Computed values

Formula & Symmetry & Functional & Result \\
\hline
F$_2$FeI$_2$ & Cmmm & r²SCAN+U+rVV10 & EFG V$_{zz}$ (Fe) -15.8 ×10²¹ V/m²; asymmetry parameter η of the Fe EFG tensor 0.01; EFG V$_{zz}$ (I) 43.9 ×10²¹ V/m²; asymmetry parameter η of the I EFG tensor 0.09; size of the I NMR quadrupolar coupling C$_Q$ 730 MHz; frequency of the uppermost I NQR line 218 MHz \\
BiC$_2$CuSc$_4$ & P$\bar{6}$m2 & DFT (r2SCAN) & EFG V$_{zz}$ (Bi) -82.6 ×10²¹ V/m²; asymmetry parameter η of the Bi EFG tensor 0.00; size of the Bi NMR quadrupolar coupling C$_Q$ 843 MHz; frequency of the uppermost Bi NQR line 140 MHz \\
Na2LiAgSe2 & Ibam & DFT (r2SCAN) & EFG V$_{zz}$ (Na) 0.126 ×10²¹ V/m²; asymmetry parameter η of the Na EFG tensor 0.07; size of the Na NMR quadrupolar coupling C$_Q$ 0.317 MHz; frequency of the uppermost Na NQR line 0.159 MHz; EFG V$_{zz}$ (Li) -0.045 ×10²¹ V/m²; asymmetry parameter η of the Li EFG tensor 0.34 \\
Cl$_2$F$_4$Rb$_2$Ti & C2/m & DFT (r2SCAN) & EFG V$_{zz}$ (F) 4.30 ×10²¹ V/m²; asymmetry parameter η of the F EFG tensor 0.67 \\